r²SCAN+rVV10 gives tetragonal ThOTe (thorium oxytelluride) (P4/nmm, tetragonal) a bulk modulus B of 86 GPa.
r²SCAN+U gives orthorhombic BaLa₂VO₅ (Immm, orthorhombic) a Vzz(Ba) of 11.7 ×10²¹ V/m², a Ba quadrupolar asymmetry parameter ηQ of 0.40, a Ba quadrupolar coupling constant CQ (absolute value) of 66.9 MHz, a highest-frequency Ba NQR line of 34.3 MHz, a Vzz(La) of -14.4 ×10²¹ V/m² and a La quadrupolar asymmetry parameter ηQ of 0.24.
HSE06+SOC predicts that holes in β-zinc tetraborate has a Seebeck coefficient at 300 K and a carrier concentration of 1e+18 cm⁻³ of 602 μV/K, a Seebeck coefficient at 300 K and a carrier concentration of 1e+19 cm⁻³ of 405 μV/K, a Seebeck coefficient at 300 K and a carrier concentration of 1e+20 cm⁻³ of 214 μV/K and a Seebeck coefficient at 300 K and a carrier concentration of 1e+21 cm⁻³ of 66 μV/K.
r²SCAN+U gives AcCoIrO6 (P312) a B/G ratio of 2.90, a longitudinal wave velocity of 5.21 km s⁻¹, a vt of 2.53 km s⁻¹, a Debye-averaged speed of sound of 2.84 km s⁻¹, a Debye temperature of 357 K and a κL,min of 1.0 W m-1 K-1.
r²SCAN+rVV10 with dielectric-dependent hybrid r²SCAN band edges predicts that F-43m AlAs(110) on I-42d CuInSe2(110), fit 2 (remark: this method missed its lab check) has a valence band discontinuity ΔEv (positive if higher in AlAs) of -0.47 eV and a conduction band discontinuity ΔEc (positive if higher in AlAs) of 0.99 eV.
r²SCAN+SOC gives tetragonal WCo₅Ga₄ (P4/mmm, tetragonal) a magnetocrystalline anisotropy coefficient of 0.39 MJ/m³ and a magnetocrystalline energy of 0.065 meV per magnetic atom.
r²SCAN+SOC gives cubic HfFe₄Zn (F4̄3m, cubic) an orbital moment of Hf for a-axis magnetisation of -0.043 μB and an orbital moment of Fe for a-axis magnetisation of 0.050 μB.
r²SCAN predicts that tetragonal Ti₅CoSb₂ (I4/mcm, tetragonal) has a magnetic polarization J of 0.23 T and a spin polarisation at the Fermi level of -1 %.
r²SCAN predicts that orthorhombic ScPtAl₂ (Cmcm, orthorhombic) has a net spin moment of 0.00 μB/atom.
r²SCAN+U gives cubic ordered Na₁.₅Li₁.₅FeF₆ (Ia3̄d, cubic) a formation energy relative to the convex hull of 0.0 meV/atom and a crystallographic density Dx of 3.06 g cm⁻³. In the lab, it shows a density of 2.995 g/cm³ (garnet, powder, experimental density, not X-ray).
PBEsol gives rhombohedral ordered Sc₀.₂In₀.₆Ga₀.₂N (R3m, rhombohedral) a lowest ω_opt(Γ) (< 0 if imaginary) of 50.11 1/cm.
r²SCAN predicts that rhombohedral Eu₆SeO₁₂ (R3̄, rhombohedral) has an ab-plane effective electron mass of 5.1 mₑ and an electron effective mass along [001] of 20 mₑ.
r²SCAN gives YCoB2 (Pnma) a density of states effective mass for electrons of 3.8 mₑ, an effective density of states for electrons at T = 300 K of 1.9e+20 per cm³, an energy distance to the next-lowest conduction band with the same spin orientation of 0.21 eV, a hole effective mass mh* of 1.2 mₑ, a density-of-states mass md* for holes of 2.0 mₑ and a valence band effective density of states Nv at 300 K of 7.2e+19 per cm³.
r²SCAN gives tetragonal Hf₂IrGe₂ (P4/mbm, tetragonal) (lattice fixed to that of Ta₂IrGe₂) a mean density of states in a window of roughly ±0.2 eV centred on EF of 0.421 states/eV per atom.
r²SCAN predicts that orthorhombic ordered Mg₀.₅Zn₀.₅Ga₂ (Pmmm, orthorhombic) has a volume-specific absorption cross-section σ_abs/V of a small sphere in H₂O (400–700 nm) of 3.6 μm²/μm³ and a volume-specific absorption cross-section σ_abs/V of a small sphere in H₂O (700–1350 nm) of 1.2 μm²/μm³.
r²SCAN gives tetragonal Sr₂Pt₄Ga₃Sb (P4̄m2, tetragonal) a Sr 4d projected DOS at the Fermi level (states/eV per Sr atom) of 0.27, a Pt 5d projected DOS at the Fermi level (states/eV per Pt atom) of 0.26, a Ga 4s projected DOS at the Fermi level (states/eV per Ga atom) of 0.083, a Ga 4p projected DOS at the Fermi level (states/eV per Ga atom) of 0.33, a Sb 5s projected DOS at the Fermi level (states/eV per Sb atom) of 0.034 and a Sb 5p projected DOS at the Fermi level (states/eV per Sb atom) of 0.34.